First-principles data

Task: estimate the DFT-r2SCAN result for Sc$_2$Zr$_3$Co$_2$ [C2/m].
Answer: incompressibility 89 GPa

Q: What does DFT-r2SCAN give for ScMnCo$_2$ [Fm$\bar{3}$m]?
A: The incompressibility is 143 GPa.

Q: What does DFT-r2SCAN give for zinc telluride (ZnTe) [P6$_4$22]?
A: The incompressibility is 54 GPa.
In experiments on ZnTe (zincblende, F-43m), the bulk modulus is 51 GPa.

Task: estimate the DFT-PBEsol result for BaSrCuZn [R3m].
Answer: incompressibility 19 GPa